Calculated properties

At the spin-polarised G0W0 from r2SCAN (with r2SCAN+U's spin-orbit coupling added) level, In2O7V2 [#12] (start: r²SCAN) shows a conduction band edge spin splitting (r2SCAN+G0W0 with SOC) of 0.45 eV and an E(lowest empty d) − E_CBM (G₀W₀/r²SCAN + SOC) of 0.00 eV.